Calculated properties

Within r2SCAN, SrMnPF [P4/nmm] is found to have a vib. entropy (50 K) of 8.4 J/(mol K), a vib. entropy (100 K) of 32.4 J/(mol K), a vib. entropy (200 K) of 80.0 J/(mol K), a vib. entropy (298 K) of 114.8 J/(mol K), a vib. entropy (600 K) of 180.8 J/(mol K) and a vib. entropy (1000 K) of 231.2 J/(mol K).

Within r²SCAN+rVV10, SiC$_{2}$N$_{6}$H$_{12}$F$_{6}$ [C2/m] is found to have a vib. entropy (50 K) of 38 J/(mol K), a vib. entropy (100 K) of 103 J/(mol K), a vib. entropy (200 K) of 224 J/(mol K), a vib. entropy (298 K) of 335 J/(mol K), a vib. entropy (600 K) of 602 J/(mol K) and a vib. entropy (1000 K) of 853 J/(mol K).

C$_{6}$H$_{4}$Cl$_{2}$CuN$_{2}$S [P2$_{1}$/m] was studied in r²SCAN+rVV10, where its vib. entropy (50 K) equals 27 J/(mol K), its vib. entropy (100 K) equals 77 J/(mol K), its vib. entropy (200 K) equals 162 J/(mol K), its vib. entropy (298 K) equals 230 J/(mol K), its vib. entropy (600 K) equals 398 J/(mol K) and its vib. entropy (1000 K) equals 557 J/(mol K).

Within r2SCAN, AgCu2F8Ru [P-1, #2] is found to have a vib. entropy (50 K) of 44 J/(mol K), a vib. entropy (100 K) of 115 J/(mol K), a vib. entropy (200 K) of 244 J/(mol K), a vib. entropy (298 K) of 340 J/(mol K), a vib. entropy (600 K) of 533 J/(mol K) and a vib. entropy (1000 K) of 682 J/(mol K).

Within r2SCAN, TiAs$_{2}$O$_{7}$ [C2/c] is found to have a vib. entropy (50 K) of 11 J/(mol K), a vib. entropy (100 K) of 43 J/(mol K), a vib. entropy (200 K) of 114 J/(mol K), a vib. entropy (298 K) of 177 J/(mol K), a vib. entropy (600 K) of 318 J/(mol K) and a vib. entropy (1000 K) of 437 J/(mol K).

C$_{4}$H$_{4}$O$_{4}$ [Pc] was studied in r²SCAN+rVV10, where its vib. entropy (50 K) equals 18 J/(mol K), its vib. entropy (100 K) equals 49 J/(mol K), its vib. entropy (200 K) equals 101 J/(mol K), its vib. entropy (298 K) equals 143 J/(mol K), its vib. entropy (600 K) equals 252 J/(mol K) and its vib. entropy (1000 K) equals 364 J/(mol K).

TmVO3 [Pnma] was studied in r²SCAN+U, where its vib. entropy (50 K) equals 6.5 J/(mol K), its vib. entropy (100 K) equals 23.0 J/(mol K), its vib. entropy (200 K) equals 61.5 J/(mol K), its vib. entropy (298 K) equals 96.0 J/(mol K), its vib. entropy (600 K) equals 171.5 J/(mol K) and its vib. entropy (1000 K) equals 232.5 J/(mol K).

Within r2SCAN, NaErO2 [C2/c] is found to have a vib. entropy (50 K) of 6.0 J/(mol K), a vib. entropy (100 K) of 22.8 J/(mol K), a vib. entropy (200 K) of 60.4 J/(mol K), a vib. entropy (298 K) of 91.6 J/(mol K), a vib. entropy (600 K) of 154.8 J/(mol K) and a vib. entropy (1000 K) of 204.4 J/(mol K).

Within r²SCAN+rVV10, BaMgTe2 [Pnma] is found to have a vib. entropy (50 K) of 35.2 J/(mol K), a vib. entropy (100 K) of 82.0 J/(mol K), a vib. entropy (200 K) of 142.8 J/(mol K), a vib. entropy (298 K) of 180.8 J/(mol K), a vib. entropy (600 K) of 249.6 J/(mol K) and a vib. entropy (1000 K) of 300.4 J/(mol K).

Ca$_{3}$Ga$_{2}$Si$_{3}$O$_{12}$ garnet was studied in r2SCAN, where its vib. entropy (50 K) equals 8 J/(mol K), its vib. entropy (100 K) equals 48 J/(mol K), its vib. entropy (200 K) equals 172 J/(mol K), its vib. entropy (298 K) equals 290 J/(mol K), its vib. entropy (600 K) equals 570 J/(mol K) and its vib. entropy (1000 K) equals 806 J/(mol K).

Within r²SCAN+rVV10, Gd7CoI12 [P1] is found to have a vib. entropy (50 K) of 210 J/(mol K), a vib. entropy (100 K) of 466 J/(mol K), a vib. entropy (200 K) of 782 J/(mol K), a vib. entropy (298 K) of 974 J/(mol K), a vib. entropy (600 K) of 1320 J/(mol K) and a vib. entropy (1000 K) of 1574 J/(mol K).

Zr$_{5}$Sn$_{3}$B [P6$_{3}$/mcm] was studied in r2SCAN, where its vib. entropy (50 K) equals 25.2 J/(mol K), its vib. entropy (100 K) equals 93.6 J/(mol K), its vib. entropy (200 K) equals 209.7 J/(mol K), its vib. entropy (298 K) equals 288.9 J/(mol K), its vib. entropy (600 K) equals 438.3 J/(mol K) and its vib. entropy (1000 K) equals 551.7 J/(mol K).

Within r2SCAN, SrTm$_{2}$O$_{4}$ [Pnma] is found to have a vib. entropy (50 K) of 12.6 J/(mol K), a vib. entropy (100 K) of 44.8 J/(mol K), a vib. entropy (200 K) of 111.3 J/(mol K), a vib. entropy (298 K) of 165.2 J/(mol K), a vib. entropy (600 K) of 275.1 J/(mol K) and a vib. entropy (1000 K) of 361.9 J/(mol K).

Within r2SCAN, HgIr$_{2}$S$_{4}$ [Fd-3m] is found to have a vib. entropy (50 K) of 23.8 J/(mol K), a vib. entropy (100 K) of 63.0 J/(mol K), a vib. entropy (200 K) of 137.2 J/(mol K), a vib. entropy (298 K) of 193.9 J/(mol K), a vib. entropy (600 K) of 308.0 J/(mol K) and a vib. entropy (1000 K) of 394.8 J/(mol K).

RbCr$_{3}$O$_{8}$ [C2/m] was studied in r²SCAN+U, where its vib. entropy (50 K) equals 29 J/(mol K), its vib. entropy (100 K) equals 79 J/(mol K), its vib. entropy (200 K) equals 176 J/(mol K), its vib. entropy (298 K) equals 254 J/(mol K), its vib. entropy (600 K) equals 426 J/(mol K) and its vib. entropy (1000 K) equals 569 J/(mol K).

Within r2SCAN, rhombohedral AgTaO$_{3}$ [R3c] is found to have a vib. entropy (50 K) of 16.0 J/(mol K), a vib. entropy (100 K) of 45.0 J/(mol K), a vib. entropy (200 K) of 95.5 J/(mol K), a vib. entropy (298 K) of 133.5 J/(mol K), a vib. entropy (600 K) of 211.5 J/(mol K) and a vib. entropy (1000 K) of 272.5 J/(mol K).

double perovskite NaLa$_{2}$TaO$_{6}$ was studied in r2SCAN, where its vib. entropy (50 K) equals 21 J/(mol K), its vib. entropy (100 K) equals 67 J/(mol K), its vib. entropy (200 K) equals 160 J/(mol K), its vib. entropy (298 K) equals 234 J/(mol K), its vib. entropy (600 K) equals 389 J/(mol K) and its vib. entropy (1000 K) equals 512 J/(mol K).

Within r2SCAN, MgSnF$_{6}$ [R-3] is found to have a vib. entropy (50 K) of 12.8 J/(mol K), a vib. entropy (100 K) of 48.8 J/(mol K), a vib. entropy (200 K) of 122.4 J/(mol K), a vib. entropy (298 K) of 182.4 J/(mol K), a vib. entropy (600 K) of 306.4 J/(mol K) and a vib. entropy (1000 K) of 404.8 J/(mol K).

Within r²SCAN+U, MgFeF$_{5}$ [P2$_{1}$/c] is found to have a vib. entropy (50 K) of 9.8 J/(mol K), a vib. entropy (100 K) of 39.2 J/(mol K), a vib. entropy (200 K) of 103.6 J/(mol K), a vib. entropy (298 K) of 156.1 J/(mol K), a vib. entropy (600 K) of 266.0 J/(mol K) and a vib. entropy (1000 K) of 352.1 J/(mol K).

Gd$_{2}$CF$_{2}$ [P-3m1] was studied in r2SCAN, where its vib. entropy (50 K) equals 11.0 J/(mol K), its vib. entropy (100 K) equals 39.5 J/(mol K), its vib. entropy (200 K) equals 93.5 J/(mol K), its vib. entropy (298 K) equals 134.5 J/(mol K), its vib. entropy (600 K) equals 215.5 J/(mol K) and its vib. entropy (1000 K) equals 278.0 J/(mol K).

BaCaAgBi [F-43m] was studied in r²SCAN+rVV10, where its vib. entropy (50 K) equals 49.6 J/(mol K), its vib. entropy (100 K) equals 103.6 J/(mol K), its vib. entropy (200 K) equals 168.4 J/(mol K), its vib. entropy (298 K) equals 207.2 J/(mol K), its vib. entropy (600 K) equals 276.4 J/(mol K) and its vib. entropy (1000 K) equals 327.2 J/(mol K).

Within r2SCAN, SrMgSn [Pnma] is found to have a vib. entropy (50 K) of 15.9 J/(mol K), a vib. entropy (100 K) of 46.2 J/(mol K), a vib. entropy (200 K) of 90.0 J/(mol K), a vib. entropy (298 K) of 118.2 J/(mol K), a vib. entropy (600 K) of 169.2 J/(mol K) and a vib. entropy (1000 K) of 207.3 J/(mol K).

Ag$_{3}$TaSe$_{4}$ [P-43m] was studied in r²SCAN+rVV10, where its vib. entropy (50 K) equals 71.2 J/(mol K), its vib. entropy (100 K) equals 150.4 J/(mol K), its vib. entropy (200 K) equals 265.6 J/(mol K), its vib. entropy (298 K) equals 340.0 J/(mol K), its vib. entropy (600 K) equals 476.0 J/(mol K) and its vib. entropy (1000 K) equals 577.6 J/(mol K).

Within r2SCAN, KO7SbZn4 [P6_3mc, #186] is found to have a vib. entropy (50 K) of 22 J/(mol K), a vib. entropy (100 K) of 83 J/(mol K), a vib. entropy (200 K) of 200 J/(mol K), a vib. entropy (298 K) of 294 J/(mol K), a vib. entropy (600 K) of 491 J/(mol K) and a vib. entropy (1000 K) of 650 J/(mol K).